Calculated properties

According to strained cells' stresses (r2SCAN+rVV10), Hg2Zn2TeSe3 (C2) has an AMSET input longitudinal modulus of 82 GPa. At the strained cells' stresses (r2SCAN+rVV10) level, ZnCdHg2S4 (I-42m) shows an AMSET input longitudinal modulus of 90 GPa. According to strained cells' stresses (r2SCAN), AgIn(SeO4)2 (C2/m) has an AMSET input longitudinal modulus of 67 GPa. At the strained cells' stresses (r2SCAN+rVV10) level, pyrite-type CdSe2 (Pa-3) shows an AMSET input longitudinal modulus of 91 GPa. According to strained cells' stresses (r2SCAN+rVV10), Cu2BaGeTe4 (P3121) (temperature: 600, bands: hse06, carriers: electrons, doping: 19) has an AMSET input longitudinal modulus of 68 GPa. At the strained cells' stresses (r2SCAN+rVV10) level, AuGaTeS (Cc) shows an AMSET input longitudinal modulus of 55 GPa. According to strained cells' stresses (r2SCAN+rVV10), antimony telluride (C2/m) has an AMSET input longitudinal modulus of 49 GPa. At the strained cells' stresses (r2SCAN+rVV10) level, Ag3K2CsAs2 (R-3m) shows an AMSET input longitudinal modulus of 49 GPa.